Calculated properties

| crystal | symmetry | theory | remark | RPBE adsorption energy of H relative to that of OH [eV] |
|---|---|---|---|---|
| Co3Be5 | Im-3m | RPBE | +0.57 eV on another face | 0.26 |